compound & symmetry & theory & result \\
\hline
monoclinic Tl$_{2}$BiPuSe$_{4}$ & #10 & r2SCAN+rVV10 shifted to the HSE06 gap & theoretical E$_{onset}$ − E$_{g}$ 0.42 eV; lowest photon energy with direct absorption coefficient α$_{dir}$ ≥ 10 μm⁻¹ 2.18 eV; α at 589 nm (direct transitions only) 6.9 per μm; photovoltaic efficiency limit of a 0.5 μm film from direct optical transitions 22.7 % \\
NaBaAgGeS4 & I-4 & r2SCAN shifted to the HSE06 gap & theoretical E$_{onset}$ − E$_{g}$ 0.62 eV; lowest photon energy with direct absorption coefficient α$_{dir}$ ≥ 10 μm⁻¹ 3.64 eV; α at 589 nm (direct transitions only) 0.00 per μm; photovoltaic efficiency limit of a 0.5 μm film from direct optical transitions 2.6 % \\
monoclinic Al$_{2}$Se$_{5}$ & #12 & r2SCAN+rVV10 shifted to the HSE06 gap & theoretical E$_{onset}$ − E$_{g}$ 0.51 eV; lowest photon energy with direct absorption coefficient α$_{dir}$ ≥ 10 μm⁻¹ 2.76 eV; α at 589 nm (direct transitions only) 0.00 per μm; photovoltaic efficiency limit of a 0.5 μm film from direct optical transitions 10.2 % \\
orthorhombic Sr$_{3}$GeP$_{4}$ & #62 & r2SCAN+rVV10 shifted to the HSE06 gap & theoretical E$_{onset}$ − E$_{g}$ 0.04 eV; lowest photon energy with direct absorption coefficient α$_{dir}$ ≥ 10 μm⁻¹ 1.63 eV; α at 589 nm (direct transitions only) 21 per μm; photovoltaic efficiency limit of a 0.5 μm film from direct optical transitions 32.5 % \\
hexagonal Cs$_{6}$K$_{3}$AlSb$_{4}$ & #194 & r2SCAN+rVV10 shifted to the HSE06 gap & theoretical E$_{onset}$ − E$_{g}$ 0.36 eV; lowest photon energy with direct absorption coefficient α$_{dir}$ ≥ 10 μm⁻¹ 1.96 eV; α at 589 nm (direct transitions only) 19 per μm; photovoltaic efficiency limit of a 0.5 μm film from direct optical transitions 21.4 % \\
orthorhombic BaCaMgAs$_{2}$ & #36 & r2SCAN+rVV10 shifted to the HSE06 gap & theoretical E$_{onset}$ − E$_{g}$ 0.69 eV; lowest photon energy with direct absorption coefficient α$_{dir}$ ≥ 10 μm⁻¹ 2.42 eV; α at 589 nm (direct transitions only) 1.9 per μm; photovoltaic efficiency limit of a 0.5 μm film from direct optical transitions 18.1 % \\
monoclinic Cd$_{3}$AsBrCl$_{2}$ & #6 & r2SCAN+rVV10 shifted to the HSE06 gap & theoretical E$_{onset}$ − E$_{g}$ 0.09 eV; lowest photon energy with direct absorption coefficient α$_{dir}$ ≥ 10 μm⁻¹ 2.97 eV; α at 589 nm (direct transitions only) 1.9 per μm; photovoltaic efficiency limit of a 0.5 μm film from direct optical transitions 24.0 % \\
TlPuCl5 & C2/c & r2SCAN+rVV10 shifted to the HSE06 gap & theoretical E$_{onset}$ − E$_{g}$ 0.13 eV; lowest photon energy with direct absorption coefficient α$_{dir}$ ≥ 10 μm⁻¹ 4.66 eV; α at 589 nm (direct transitions only) 0.00 per μm; photovoltaic efficiency limit of a 0.5 μm film from direct optical transitions 14.0 % \\
trigonal Li$_{2}$IrCuH$_{6}$ & #164 & r2SCAN shifted to the HSE06 gap & theoretical E$_{onset}$ − E$_{g}$ 0.63 eV; lowest photon energy with direct absorption coefficient α$_{dir}$ ≥ 10 μm⁻¹ 3.81 eV; α at 589 nm (direct transitions only) 0.00 per μm; photovoltaic efficiency limit of a 0.5 μm film from direct optical transitions 3.6 % \\
KNaPb2Br6 & R3 & r2SCAN shifted to the HSE06 gap+SOC & theoretical E$_{onset}$ − E$_{g}$ 0.04 eV; lowest photon energy with direct absorption coefficient α$_{dir}$ ≥ 10 μm⁻¹ 3.19 eV; α at 589 nm (direct transitions only) 0.00 per μm; photovoltaic efficiency limit of a 0.5 μm film from direct optical transitions 12.0 % \\
AgCl6InTl & No. 5 & r2SCAN+rVV10 shifted to the HSE06 gap & theoretical E$_{onset}$ − E$_{g}$ 0.05 eV; lowest photon energy with direct absorption coefficient α$_{dir}$ ≥ 10 μm⁻¹ 1.16 eV; α at 589 nm (direct transitions only) 1.2 per μm; photovoltaic efficiency limit of a 0.5 μm film from direct optical transitions 30.6 % \\
monoclinic AgPdO$_{2}$ & #12 & r2SCAN shifted to the HSE06 gap & theoretical E$_{onset}$ − E$_{g}$ 0.75 eV; lowest photon energy with direct absorption coefficient α$_{dir}$ ≥ 10 μm⁻¹ 2.44 eV; α at 589 nm (direct transitions only) 0.79 per μm; photovoltaic efficiency limit of a 0.5 μm film from direct optical transitions 12.1 % \\
orthorhombic ScGaTe$_{3}$ & #62 & r2SCAN+rVV10 shifted to the HSE06 gap & theoretical E$_{onset}$ − E$_{g}$ 0.33 eV; lowest photon energy with direct absorption coefficient α$_{dir}$ ≥ 10 μm⁻¹ 2.03 eV; α at 589 nm (direct transitions only) 12 per μm; photovoltaic efficiency limit of a 0.5 μm film from direct optical transitions 23.9 % \\
tetragonal Fr$_{2}$AgNiF$_{6}$ & #139 & r2SCAN+U shifted to the HSE06 gap & theoretical E$_{onset}$ − E$_{g}$ 0.12 eV; lowest photon energy with direct absorption coefficient α$_{dir}$ ≥ 10 μm⁻¹ 1.97 eV; photovoltaic efficiency limit of a 0.5 μm film from direct optical transitions 23.2 % \\
orthorhombic CsMgPdF$_{6}$ & #74 & r2SCAN shifted to the HSE06 gap & theoretical E$_{onset}$ − E$_{g}$ 0.14 eV; lowest photon energy with direct absorption coefficient α$_{dir}$ ≥ 10 μm⁻¹ 3.25 eV; α at 589 nm (direct transitions only) 0.00 per μm; photovoltaic efficiency limit of a 0.5 μm film from direct optical transitions 4.6 % \\
tetragonal RbCaSb & #129 & r2SCAN+rVV10 shifted to the HSE06 gap & theoretical E$_{onset}$ − E$_{g}$ 0.15 eV; lowest photon energy with direct absorption coefficient α$_{dir}$ ≥ 10 μm⁻¹ 2.64 eV; α at 589 nm (direct transitions only) 0.00 per μm; photovoltaic efficiency limit of a 0.5 μm film from direct optical transitions 13.5 % \\